DFT results

crystal & space group & theory & remark & calculated onset above band gap [eV] & onset of direct absorption at 10 per μm [eV] & direct absorption at 589 nm [per μm] & efficiency of an ideal solar cell 0.5 μm thick by direct absorption [%] \\
\hline
monoclinic K$_3$Ho$_2$ScTe$_6$ & C2/m & r²SCAN+rVV10 shifted to the HSE06 gap & 4f levels left out & 0.83 & 2.77 & 0.00 & 6.7 \\